Computed values

Q: What does r2SCAN give for a (001) slab of Er-124 (Ba2ErCu4O8) (terminated by Ba2ErO2 over Cu4O6 and, on the other side, terminated by Cu4O6 over Ba2ErO2)?
A: The γ_avg is 1.20 J/m² and the average of the principal surface stresses (mean of both faces, tension positive) is 1.6 N/m.

Task: estimate the r2SCAN result for a (100) slab of Ti2VIr in No. 40 (terminated by Ti over TiVIr and, on the other side, terminated by TiVIr over Ti).
Answer: γ_avg 2.38 J/m² and average of the principal surface stresses (mean of both faces, tension positive) 1.8 N/m

Q: What does r²SCAN+rVV10 give for the (100) surface of GeAsTe3 in P21/m (ending in Te over As and, on the other side, ending in Ge over Te)?
A: The γ_avg is 0.32 J/m² and the average of the principal surface stresses (mean of both faces, tension positive) is 0.7 N/m.

Q: What does r2SCAN give for a (010) slab of Zn2GeAs3 in No. 9 (terminated by Zn2As2 over ZnGeAs2 and, on the other side, terminated by ZnGeAs2 over ZnGeAs2)?
A: The γ_avg is 0.65 J/m² and the average of the principal surface stresses (mean of both faces, tension positive) is 0.3 N/m.

Q: What does r²SCAN+rVV10 give for a (0001) slab of W3MoTe2Se4S2 in No. 156 (terminated by Se over Mo, Se and Te and, on the other side, terminated by S over W, S, Se and W)?
A: The γ_avg is 0.19 J/m², the cleavage energy is 23.7 meV/Å^2 and the average of the principal surface stresses (mean of both faces, tension positive) is 0.0 N/m.

Task: estimate the r²SCAN+U result for a (100) slab of BaCoP2O7 in No. 2 (terminated by O over O and BaCoO).
Answer: γ_avg 0.68 J/m², offset of occupied surface levels above the VB edge 0.15 eV, lowest empty surface level below the bottom of the conduction band 0.38 eV and average of the principal surface stresses (mean of both faces, tension positive) 0.3 N/m

Q: What does r2SCAN give for the (101) surface of Ag3Sn in Imm2 (ending in AgSn over 2 Ag and, on the other side, ending in 2 Ag over AgSn)?
A: The γ_avg is 0.54 J/m² and the average of the principal surface stresses (mean of both faces, tension positive) is 1.4 N/m.

Task: estimate the r2SCAN result for a (110) slab of Y2Ir3Si5 in No. 72 (terminated by Si over 2 Ir and, on the other side, terminated by Y over 2 Si).
Answer: γ_avg 1.85 J/m² and average of the principal surface stresses (mean of both faces, tension positive) 1.4 N/m

Q: What does r2SCAN give for a (101) slab of Hf2NbIn in No. 123 (terminated by Hf over In and, on the other side, terminated by Nb over Hf)?
A: The γ_avg is 1.98 J/m² and the average of the principal surface stresses (mean of both faces, tension positive) is 1.0 N/m.

Task: estimate the r2SCAN result for a (11-20) slab of Cu3TeS3Cl in No. 160 (terminated by CuTeSCl over Cu and, on the other side, terminated by Cu over 2 S).
Answer: γ_avg 0.36 J/m² and average of the principal surface stresses (mean of both faces, tension positive) 0.1 N/m

Q: What does r2SCAN give for a (111) slab of TbOsGa3 in No. 221 (terminated by 3 Ga over Ga and, on the other side, terminated by 3 Tb over 3 Ga)?
A: The γ_avg is 1.55 J/m² and the average of the principal surface stresses (mean of both faces, tension positive) is 1.7 N/m.

Task: estimate the r2SCAN result for a (010) slab of Sc3Si5 in No. 43 (terminated by ScSi over Si and, on the other side, terminated by Si over ScSi).
Answer: γ_avg 1.25 J/m² and average of the principal surface stresses (mean of both faces, tension positive) 0.9 N/m

Q: What does r²SCAN+rVV10 give for a (010) slab of MgZn2Te3 in No. 9 (terminated by ZnTe over ZnTe and, on the other side, terminated by MgZnTe2 over MgZnTe2)?
A: The γ_avg is 0.44 J/m² and the average of the principal surface stresses (mean of both faces, tension positive) is 0.3 N/m.

Q: What does r2SCAN give for a (110) slab of U2Co2Al in No. 127 (terminated by a half layer of Co over U and, on the other side, terminated by a half layer of Co over U2Co2)?
A: The γ_avg is 1.70 J/m² and the average of the principal surface stresses (mean of both faces, tension positive) is 1.4 N/m.

Task: estimate the r2SCAN result for a (001) slab of Er3CoSi3 in No. 12 (terminated by Er over Si and, on the other side, terminated by ErSi over ErSi).
Answer: γ_avg 1.34 J/m² and average of the principal surface stresses (mean of both faces, tension positive) 2.1 N/m

Q: What does r2SCAN give for a (010) slab of Mo3S4 in No. 2 (terminated by S over S, S, 2 Mo and 2 Mo and, on the other side, terminated by S over 2 Mo and S)?
A: The γ_avg is 1.05 J/m² and the average of the principal surface stresses (mean of both faces, tension positive) is 0.9 N/m.

Q: What does r2SCAN give for a (100) slab of Co7Ni3 in No. 38 (terminated by Co3Ni2 over Co4Ni and, on the other side, terminated by Co4Ni over Co3Ni2)?
A: The γ_avg is 2.55 J/m² and the average of the principal surface stresses (mean of both faces, tension positive) is 1.6 N/m.

Task: estimate the r2SCAN result for a (111) slab of L21 ScNi2In (terminated by Ni over In and, on the other side, terminated by Sc over Ni).
Answer: γ_avg 1.68 J/m² and average of the principal surface stresses (mean of both faces, tension positive) 1.5 N/m

Q: What does r2SCAN give for a (10-11) slab of Sc4Pd2AuZn in No. 166 (terminated by Pd over Sc and, on the other side, terminated by Sc over Zn)?
A: The γ_avg is 1.54 J/m² and the average of the principal surface stresses (mean of both faces, tension positive) is 0.8 N/m.

Q: What does r2SCAN give for a (10-10) slab of PrNi5 in No. 191 (terminated by Ni over 2 Ni and, on the other side, terminated by PrNi over Ni)?
A: The γ_avg is 1.90 J/m² and the average of the principal surface stresses (mean of both faces, tension positive) is 1.8 N/m.

Q: What does r2SCAN give for the (100) surface of SnB4O7 in Pmn21 (ending in B over 2 O and, on the other side, ending in SnO over B)?
A: The γ_avg is 0.66 J/m², the lowest empty surface level below the bottom of the conduction band is 0.86 eV and the average of the principal surface stresses (mean of both faces, tension positive) is 0.4 N/m.

Task: estimate the r2SCAN result for a (110) slab of La5RuSn2 in No. 55 (terminated by Sn over a half layer of La and Sn and, on the other side, terminated by a half layer of La over La).
Answer: γ_avg 0.91 J/m² and average of the principal surface stresses (mean of both faces, tension positive) 1.0 N/m

Q: What does r2SCAN give for a (10-10) slab of Ba3Si6O9N4 in No. 143 (terminated by O over SiO and, on the other side, terminated by Si over N)?
A: The γ_avg is 1.36 J/m², the offset of occupied surface levels above the VB edge is 0.69 eV, the lowest empty surface level below the bottom of the conduction band is 1.12 eV and the average of the principal surface stresses (mean of both faces, tension positive) is 0.8 N/m.

Q: What does r2SCAN give for a (0001) slab of Ta6C3N in No. 146 (terminated by N over 3 Ta and, on the other side, terminated by C over 3 Ta, C and C)?
A: The γ_avg is 3.23 J/m² and the average of the principal surface stresses (mean of both faces, tension positive) is -0.5 N/m.